When hexagonal BaAuSn (P-6m2, no. 187) is calculated with SevenNet-0 (machine-learned potential) (remark: without LO-TO splitting), the highest phonon wavenumber at q = 0 (without LO–TO splitting) is 127 cm-1. We ran r²SCAN+rVV10 with HSE06 band edges on Pbcn Rh2O3(001) on Ia-3 Sc2O3(110) and found that its VBM of Rh2O3 relative to Sc2O3 is 1.14 eV and its CBM of Rh2O3 relative to Sc2O3 is -1.99 eV. We ran r2SCAN on monoclinic La3Y3Al22 (Cm, no. 8) and found that its C46 is 0.1 GPa. We ran r2SCAN on monoclinic V2CrNi6 (C2/m, no. 12) and found that its mean atomic volume is 11 Å³/atom. We ran r2SCAN on monoclinic SrPoO3 (P21/c, no. 14) and found that its E_form is -2.0 eV per atom. We ran r2SCAN on cubic Sr2SnRuO6 (Fm-3m, no. 225) and found that its absolute local spin moment on Ru including SOC is 1.08 μ_B. We ran r2SCAN on monoclinic Sc2AlN (C2/c, no. 15) and found that its net magnetic moment μ is 0.0 μB/atom. We ran r²SCAN+rVV10 with HSE06 band edges on S on O's site in alpha-MoO3 (Pnma) (site 4c at 0.23 0.25 0.03, in equilibrium with the phases into which the crystal would decompose) (remark: further charges may be stable) and found that its E_f(q = +4, EF = E_VBM) is -2.45 eV, its E_f(q = +3, EF = E_VBM) is -0.48 eV, its E_f(q = +2, EF = E_VBM) is 1.03 eV, its E_f(q = +1, EF = E_VBM) is 3.21 eV and its E_f(q = 0, EF = E_VBM) is 4.86 eV. We ran r2SCAN on cubic Sc3Ni6Ga2 (Im-3m, no. 229) and found that its principal EFG component Vzz at the Sc site is 0.93 ×10²¹ V/m², its scandium electric field gradient (EFG) asymmetry parameter is 0.00, its Sc NQCC (absolute value) is 4.96 MHz, its highest Sc NQR frequency is 1.06 MHz, its principal EFG component Vzz at the Ni site is -2.86 ×10²¹ V/m² and its nickel electric field gradient (EFG) asymmetry parameter is 0.16. We ran revTPSS on trigonal Fe3Co2Pt (P-3m1, no. 164) and found that its DOS within ~0.2 eV of EF is 1.096 states/eV per atom, its spin polarization around the Fermi energy is -72.48 % and its highest spin magnetic moment among all atomic sites is 2.911 μ_B. When tetragonal CaGa2GeN4(110) (I-42m, no. 121) is calculated with r2SCAN, the γ_surf is 1.6 J/m2. We ran r2SCAN on orthorhombic Tm3As2S (Immm, no. 71) and found that its bulk elastic modulus is 93 GPa. When orthorhombic La2PdN (Cmcm, no. 63) is calculated with r2SCAN (remark: metallic, and in good metals electrons carry most of the heat), the Pugh ratio (K/G) is 2.41, the compressional wave velocity is 4.19 km s⁻¹, the transverse sound velocity is 2.16 km s⁻¹, the mean acoustic wave velocity is 2.42 km s⁻¹, the θD is 258 K and the κ_min is 0.60 W/(m·K). When CuZn(110) bonded to ZrC(110) (rock salt structure) is calculated with r²SCAN+rVV10, the interface distance d_int is 2.03 Å. When Li2ThS3 (C2/m) is calculated with r2SCAN, the principal EFG component Vzz at the Th site is 8.20 ×10²¹ V/m², the thorium electric field gradient (EFG) asymmetry parameter is 0.11, the Th NQCC (absolute value) is 616 MHz and the highest Th NQR frequency is 184 MHz. When monoclinic Ir3Bi2S2 (C2/m, no. 12) is calculated with r2SCAN, the Im ε_inter at ħω = 0.5 eV is 27, the Im ε_inter at ħω = 0.75 eV is 18, the Im ε_inter at ħω = 1 eV is 21, the Im ε_inter at ħω = 1.25 eV is 23, the Im ε_inter at ħω = 1.5 eV is 16 and the Im ε_inter at ħω = 2 eV is 16.